Q: What does PBE+D3(BJ) give for rhombohedral antimony triiodide (R-3)?
A: The cell volume V (hexagonal axes, Z = 6) is 967.4 Å³.

Task: estimate the MACE-MPA-0 (machine-learned potential) result for Sc6InAgZn4 (I4/mmm).
Answer: cell volume V 472.4 Å³ and number of atoms in the cell 24

Task: estimate the EAM (force field) result for Al2Cu (P2/m).
Answer: cell volume V 91.31 Å³ and number of atoms in the cell 6

Q: What does r2SCAN give for TaNb4 intermetallic (C2/m)?
A: The cell volume V is 180.2 Å³, the number of formula units Z is 2 and the volume per atom is 18.02 Å³.

Q: What does PET-OMAD-S+D3(BJ) (machine-learned potential) give for In2TeSe (P1) (remark: doubtful: it relaxed to a cell whose proportions differ from the given one's by over 8%)?
A: The cell volume V is 104.8 Å³ and the number of formula units Z is 1.

Task: estimate the SevenNet-0 (machine-learned potential) result for Ge2ZrNbO6 (P4/mmm).
Answer: cell volume V 139.2 Å³, number of atoms in the cell 10 and volume per atom 13.92 Å³

Task: estimate the r2SCAN+U result for GaCrV2O6 (gallium chromium vanadium oxide) (R3).
Answer: cell volume V (hexagonal axes) 298.2 Å³ and number of formula units Z 3

Q: What does r2SCAN+U+rVV10 give for FeSnSe2O6 (P63/mmc)?
A: The cell volume V (20 atoms) is 336.6 Å³.